Computed values

Fr6OTe2 (P-3m1)
functional: r2SCAN+rVV10
principal EFG component Vzz at the Te site: -0.80 ×10²¹ V/m²
asymmetry parameter of the electric field gradient at Te: 0.00

LaRh2B2 (Fddd)
functional: r2SCAN
enthalpy of formation: -0.76 eV/atom

InTi3S6 (R-3)
functional: r2SCAN
average volume of indium atoms by Bader partitioning: 31.4 Å3
average volume of titanium atoms by Bader partitioning: 8.9 Å3
average volume of sulfur atoms by Bader partitioning: 27.0 Å3

TiB (Pnma), neutral B vacancy, B-rich
functional: r2SCAN
defect formation energy (no ionic relaxation): 3.86 eV
total magnetic moment change ΔM: 0.0 Bohr magnetons

Ca2TiIr3Ge4 (P-4m2)
functional: r2SCAN
reflectivity at 450 nm: 51 %
reflectivity at 550 nm: 52 %
reflectivity at 633 nm: 61 %
reflectivity at 650 nm: 61 %

Na3Cr2P3S12 (P2_1/c)
functional: HSE06
calculated E_gap: 2.93 eV

LiBiI4 (P2/m)
functional: r2SCAN+rVV10
mean atomic volume: 37.4 Å³/atom

YThAs2 (I4_1/amd), (100) surface
functional: r2SCAN+rVV10
surface energy γ: 0.96 J m⁻²

Cs2TbYS4 (P-3m1)
functional: r2SCAN+rVV10
hole effective mass mh* in the (001) plane: 0.92 m_e
effective mass of holes in the c direction: 11 m_e

CaCl2-type PtO2, at T = 300 K
functional: r2SCAN
a-axis phonon thermal conductivity κph: 93 W m⁻¹ K⁻¹
b-direction phonon thermal conductivity kph: 88 W m⁻¹ K⁻¹
κL along c: 190 W m⁻¹ K⁻¹

NaCd2InTe4 (I-42m)
functional: r2SCAN + spin-orbit coupling
depth of the split-off band below the valence-band maximum: 0.82 eV
spin-splitting energy ΔE (VB): 0.00 meV
valence-band spin-splitting strength αv: 0.17 eV Å
SOC-induced conduction-band spin splitting: 0.00 meV

Ni2PdCu6 (P-6m2)
functional: r2SCAN + spin-orbit coupling
spin magnetization: 0.07 T

tetragonal Ba2YTaO6, CB electrons
functional: HSE06 + spin-orbit coupling
maximum power factor divided by relaxation time at 300 K: 19 ×10¹⁰ W/(m K² s)
maximum power factor divided by relaxation time at 600 K: 55 ×10¹⁰ W/(m K² s)
maximum power factor divided by relaxation time at 900 K: 90 ×10¹⁰ W/(m K² s)

SrAmO4 (Pbcm)
functional: r2SCAN
nearest-neighbour bond length d(Am–O): 1.85 Å
nearest-neighbour bond length d(Sr–O): 2.48 Å

Pnma SrCaSn(100) on F-43m BeS(110)
functional: r2SCAN+rVV10
work per unit area to separate the interface into two free surfaces: 0.64 J m⁻²
shortest interfacial contact distance: 2.66 Å
interface dipole (ID): -1.68 eV

oP10-FeB4
functional: r2SCAN
3d-projected electron count per Fe site in the occupied bands: 6.8
barycentre of the filled part of the Fe 3d band referenced to the Fermi energy: -3.36 eV
2p-projected electron count per B site in the occupied bands: 2.4
barycentre of the filled part of the B 2p band referenced to the Fermi energy: -6.63 eV